- Ba2S3 (C2/m): r²SCAN+rVV10 net magnetic moment 0.0 μB per atom
- Co2Ni7 (P-31m): r2SCAN net magnetic moment 1.0 μB per atom
- Co2Rh5Pt5 (C2/m): r2SCAN net magnetic moment 0.8 μB per atom
- La3Mg3PtGe2 (P-62m): r2SCAN net magnetic moment 0.0 μB per atom
- MnAuGa (P-6m2): r2SCAN net magnetic moment 0.0 μB per atom
- Mn2GeS4 (Fd-3m): r2SCAN net magnetic moment 0.0 μB per atom
- Ca3BN3 (P4/mmm): r2SCAN net magnetic moment 0.0 μB per atom
- Sr2Ag3RuO6 (C2/m): r2SCAN net magnetic moment 0.0 μB per atom
- Mn3CrS8 (R-3m): r²SCAN+rVV10 net magnetic moment 0.0 μB per atom
- MnGe2 (P4/mmm), ferromagnetic order: LDA net magnetic moment 0.1 μB per atom
- Ca2FeReO6 (P21/c): PBEsol (remark: doubtful) net magnetic moment 0.3 μB per atom [measured: saturation moment per atom 0.24 μB (double perovskite)]
- K2Pu2SnS6 (C2/m): r²SCAN+rVV10 net magnetic moment 0.9 μB per atom
- GdRh2In (P4/mmm): r2SCAN net magnetic moment 1.8 μB per atom
- zinc-blende MnTe: LDA net magnetic moment 2.4 μB per atom
- MoFeNi6 (P4/mmm): r2SCAN net magnetic moment 0.7 μB per atom
- ZrAuIn (P-62m): r2SCAN net magnetic moment 0.0 μB per atom
- CaInTe2 (P-3m1): vdW-DF-cx net magnetic moment 0.0 μB per atom
- Cs2NiRhS4 (P2/c), uniaxial strain ε = -1% along [010]: r2SCAN net magnetic moment 0.1 μB per atom
- MnNiRh14 (P4/mmm): r2SCAN net magnetic moment 0.0 μB per atom
- BaIrGeO6 (P312), +2% biaxial strain in the (0001) plane: r2SCAN net magnetic moment 0.3 μB per atom
- Ni2RuZn (P4/mmm): r2SCAN net magnetic moment 0.0 μB per atom
- Co2HfSnO6 (R3): r²SCAN+U+rVV10 net magnetic moment 0.0 μB per atom
- TaWV2S8 (Pmm2), biaxially strained by +2.4% in the (010) plane, cell otherwise fixed: r2SCAN net magnetic moment 0.2 μB per atom
- skutterudite LaRu4P12: MS2 net magnetic moment 0.0 μB per atom